| formula | symmetry | functional | mean distance from the Ta site to its 6 nearest neighbours [Å] |
|---|---|---|---|
| WTaSSe3 | C2/m | r²SCAN+D3(BJ) | 2.550 |